Simulation summary

Task: estimate the HSEsol result for Au$_{3}$Bi$_{2}$Na$_{2}$Rb in R-3m, #166.
Answer: total spin moment 0.00 μB per formula unit

Q: What does r2SCAN+rVV10 give for AuCs$_{2}$F$_{6}$K in I4/mmm, #139?
A: The total spin moment is 0.00 μB per formula unit.

Q: What does r2SCAN+rVV10 give for InNaSe$_{2}$ in I-42d, #122?
A: The total spin moment is 0.00 μB per formula unit.

Task: estimate the r2SCAN meta-GGA result for Pd3Au13 in C2/m.
Answer: total spin moment 0.00 μB per formula unit

Q: What does r2SCAN meta-GGA give for NaAlCrO4 in P213 (remark: another spin order may be lower)?
A: The total spin moment is 1.99 μB per formula unit.

Task: estimate the r2SCAN+rVV10 result for KCdAs in P4/nmm.
Answer: total spin moment 0.00 μB per formula unit

Task: estimate the vdW-DF-cx result for NaTaNbSe4 in P3m1.
Answer: total spin moment 0.00 μB per formula unit

Task: estimate the r2SCAN meta-GGA result for AuSn2P in R-3m.
Answer: total spin moment 0.00 μB per formula unit